Q: What does r²SCAN+SOC give for ordered Hf<sub>0.5</sub>Zr<sub>0.5</sub>N [Pmma, No. 51]?
A: The formation enthalpy is -1.88 eV/atom.

Q: What does r²SCAN+rVV10 give for Hg<sub>2</sub>AsCl<sub>2</sub> [C2/m, No. 12]?
A: The formation enthalpy is -0.60 eV/atom.